Task: estimate the a model fitted to full electron-phonon transport (PBEsol, on bands fitted to HSE06's, with spin-orbit coupling) result for Cd2PbSiP4 (I-4).
Answer: p-type PF_max (averaged over directions, model fitted to full electron-phonon matrix elements) 22 μW/(cm K²)

Task: estimate the a model fitted to full electron-phonon transport (PBEsol, on bands fitted to HSE06's, with spin-orbit coupling) result for InAlP2 (P-4m2).
Answer: p-type PF_max (averaged over directions, model fitted to full electron-phonon matrix elements) 21 μW/(cm K²)